DFT results

With r²SCAN, we obtain for PdScSi(001) surface (#62) (3.7 Å film) an electron work function of 3.29 eV.